{"compound": "MnRuAl", "space_group": "P4/nmm", "method": "PET-OMat-S (machine-learned potential)", "minimum optical phonon frequency ω_min at the Γ point (imaginary modes negative) [cm^-1]": 134.7}
{"compound": "TaMoGe2Si2", "space_group": "Amm2", "method": "DFT-r2SCAN", "minimum optical phonon frequency ω_min at the Γ point (imaginary modes negative) [cm^-1]": 134.1}
{"compound": "Rb2CaCl4", "space_group": "I4/mmm", "method": "PET-MAD-S 1.6 (machine-learned potential)", "minimum optical phonon frequency ω_min at the Γ point (imaginary modes negative) [cm^-1]": 24.06}
{"compound": "InAlSi2", "space_group": "P4/mmm", "method": "DFT-PBEsol", "minimum optical phonon frequency ω_min at the Γ point (imaginary modes negative) [cm^-1]": 69.22}
{"compound": "Pb2STe", "space_group": "R-3m", "system": "at 2 GPa", "method": "DFT (LDA)", "minimum optical phonon frequency ω_min at the Γ point (imaginary modes negative) [cm^-1]": 65.34}
{"compound": "Mo2AlC", "space_group": "R-3m", "system": "fixed Ti2AlC cell", "method": "DFT-HSE06", "minimum optical phonon frequency ω_min at the Γ point (imaginary modes negative) [cm^-1]": 126.8}
{"compound": "ZrMoSe4", "space_group": "P-6m2", "system": "fixed TiMoSe4 cell", "method": "rVV10", "minimum optical phonon frequency ω_min at the Γ point (imaginary modes negative) [cm^-1]": 21.94}
{"compound": "Co2Ni3Ag", "space_group": "P4/mmm", "method": "SevenNet-0 (machine-learned potential)", "minimum optical phonon frequency ω_min at the Γ point (imaginary modes negative) [cm^-1]": 66.69}
{"compound": "Cr2Co", "space_group": "Fd-3m", "system": "(111) biaxial strain, ε = -0.5%", "method": "DFT-HSE06", "minimum optical phonon frequency ω_min at the Γ point (imaginary modes negative) [cm^-1]": -275.4}
{"compound": "La3LuAg4O4", "space_group": "I4mm", "method": "SevenNet-l3i5 (machine-learned potential)", "minimum optical phonon frequency ω_min at the Γ point (imaginary modes negative) [cm^-1]": -33.43}
{"compound": "InGaSe2", "space_group": "P3m1", "system": "+4.5% shear deformation between [11-20] and [0001]", "method": "r²SCAN+D3(BJ)", "minimum optical phonon frequency ω_min at the Γ point (imaginary modes negative) [cm^-1]": 13.45}
{"compound": "WZ InAs", "system": "[0001] axis strained uniaxially by +0.8%", "method": "vdW-DF2", "minimum optical phonon frequency ω_min at the Γ point (imaginary modes negative) [cm^-1]": 39.07}
{"compound": "NaBaAgVSe4", "space_group": "I-4", "method": "DFT-r2SCAN", "minimum optical phonon frequency ω_min at the Γ point (imaginary modes negative) [cm^-1]": 20.38}
{"compound": "LiHTe", "space_group": "P21/m", "method": "DFT-PBEsol", "minimum optical phonon frequency ω_min at the Γ point (imaginary modes negative) [cm^-1]": -318.6}
{"compound": "Bi4Se3", "space_group": "R-3m", "system": "fixed Sb4Se3 cell", "method": "r²SCAN+D3(BJ)", "minimum optical phonon frequency ω_min at the Γ point (imaginary modes negative) [cm^-1]": 19.61}
{"compound": "HfSn2S6", "space_group": "R-3", "system": "at 2 GPa", "method": "HSE06+D3(BJ)", "minimum optical phonon frequency ω_min at the Γ point (imaginary modes negative) [cm^-1]": 39.85}
{"compound": "CdBi2Te2Se2", "space_group": "C2", "system": "on the lattice of CdIn2Te2Se2", "method": "DFT-PBEsol", "minimum optical phonon frequency ω_min at the Γ point (imaginary modes negative) [cm^-1]": -27.58}
{"compound": "FeNiP", "space_group": "P-62m", "system": "+5.4% shear deformation between [11-20] and [0001]", "method": "SevenNet-l3i5 (machine-learned potential)", "minimum optical phonon frequency ω_min at the Γ point (imaginary modes negative) [cm^-1]": 58.92}
{"compound": "In4P3Sb", "space_group": "Amm2", "system": "(100) biaxial strain, ε = +1.5%", "method": "GFN1-xTB (tight binding)", "minimum optical phonon frequency ω_min at the Γ point (imaginary modes negative) [cm^-1]": -28.90}
{"compound": "AgCuAl2O4", "space_group": "P-6m2", "system": "(0001) biaxial strain, ε = -2.4%", "method": "LDA+U", "minimum optical phonon frequency ω_min at the Γ point (imaginary modes negative) [cm^-1]": 59.07, "one-third of the trace of the high-frequency dielectric tensor": 5.491, "n∞ (orientational average)": 2.343, "birefringence Δn (ne − no)": -0.166}
{"compound": "Ta4Mo", "space_group": "I4/m", "method": "DFT-PBEsol", "minimum optical phonon frequency ω_min at the Γ point (imaginary modes negative) [cm^-1]": 120.3, "phonon contribution to the basal-plane electrical resistivity at 300 K [μΩ cm]": 18.56, "phonon contribution to the c-axis resistivity at 300 K [μΩ cm]": 11.96, "λep": 0.644, "electron mean free path (EMFP) at 300 K [nm]": 4.440}
{"compound": "ZrTiN2O", "space_group": "C2/m", "method": "SevenNet-0 (machine-learned potential)", "minimum optical phonon frequency ω_min at the Γ point (imaginary modes negative) [cm^-1]": 102.2}
{"compound": "ScAlN2", "space_group": "P4/mmm", "system": "(001) biaxial strain, ε = +0.8%", "method": "DFT-r2SCAN", "minimum optical phonon frequency ω_min at the Γ point (imaginary modes negative) [cm^-1]": 107.0}
{"compound": "YAu4Ag2", "space_group": "I4/mmm", "method": "PET-MAD-S 1.6 (machine-learned potential)", "minimum optical phonon frequency ω_min at the Γ point (imaginary modes negative) [cm^-1]": 46.02}
{"compound": "Ti2Pt2AlSb", "space_group": "I-42d", "method": "DFT-PBEsol", "minimum optical phonon frequency ω_min at the Γ point (imaginary modes negative) [cm^-1]": 94.38}
{"compound": "In3Al2AsSb4", "space_group": "R3m", "method": "DFT-r2SCAN", "minimum optical phonon frequency ω_min at the Γ point (imaginary modes negative) [cm^-1]": 29.12}
{"compound": "AuCd-type MoPt", "system": "uniaxial strain ∥ [001]: +1%, transverse dimensions constant", "method": "DFT-r2SCAN", "minimum optical phonon frequency ω_min at the Γ point (imaginary modes negative) [cm^-1]": 92.95}
{"compound": "KNa2Hg3SbP", "space_group": "R3m", "method": "DFT-r2SCAN", "minimum optical phonon frequency ω_min at the Γ point (imaginary modes negative) [cm^-1]": -48.63}
{"compound": "MgCd2S3", "space_group": "P-3m1", "system": "+4.5% biaxial strain parallel to (0001), zero out-of-plane strain", "method": "DFT-PBEsol", "minimum optical phonon frequency ω_min at the Γ point (imaginary modes negative) [cm^-1]": 24.82, "one-third of the trace of the high-frequency dielectric tensor": 8.098, "n∞ (orientational average)": 2.846}
{"compound": "MgRuGe2O6", "space_group": "C2/m", "method": "MACE-MPA-0 (machine-learned potential)", "minimum optical phonon frequency ω_min at the Γ point (imaginary modes negative) [cm^-1]": -152.8}
{"compound": "ScRuNiIn", "space_group": "F-43m", "method": "DFT-PBEsol", "minimum optical phonon frequency ω_min at the Γ point (imaginary modes negative) [cm^-1]": 166.3, "λep": 0.110, "electron mean free path (EMFP) at 300 K [nm]": 18.68}
{"compound": "TiPtNiZn", "space_group": "I-4m2", "system": "uniaxial strain ∥ [100]: -2.25%, transverse dimensions constant", "method": "DFT-PBEsol", "minimum optical phonon frequency ω_min at the Γ point (imaginary modes negative) [cm^-1]": 151.2}